Simulation summary

compound  space group  functional  remark  result
Ga3Tc(NO2)4(NO3)16  I-4  r2SCAN+rVV10  -  magnetic moment 0.00 μB per formula unit
ErTiSi  P4/nmm  DFT (r2SCAN)  doubtful: the run may have ended in a false, metastable or unconverged electronic or spin state  net moment per formula unit 3.47 μB
NiIrAs2Se2  Pc  DFT (r2SCAN)  -  net magnetic moment 0.00 μB per formula unit
Li6Mo2O9  R-3m  DFT (r2SCAN)  -  total magnetic moment per formula unit 0.00 μB
V2FeSi  Fm-3m  LDA (VWN)  not the ground state  magnetic moment per formula unit 1.71 μB
NdCuS2  P21/c  DFT (r2SCAN)  4f moments left out  net moment per formula unit 0.00 μB
Y4Al3Cr3F30  R-3  DFT (r2SCAN)  the magnetic order is undecided  total magnetic moment per formula unit 3.00 μB
(S4)(BBr4)2  P-1  r2SCAN+rVV10  -  total magnetic moment 0.00 μB per formula unit
B2 CoFe  Pm-3m  DFT (PBE)  -  magnetic moment 4.56 μB/formula unit
Hf7Zr8WO32  I-42m  DFT (r2SCAN)  the magnetic order is undecided  total magnetic moment 2.00 μB per formula unit
Cu2NiSiO5  C2/m  r2SCAN+U  -  net moment per formula unit 0.00 μB
CoFeF7  Imma  r2SCAN+U  -  net magnetic moment 0.00 μB per formula unit